Calculated properties

We ran HSE06 on the Ga2MgTeO6 (1 1 -1) surface [C2/c, #15] (top layer GaO, then MgO, from the bulk band edges) and found that its E_vac − E_CBM is 2.63 eV.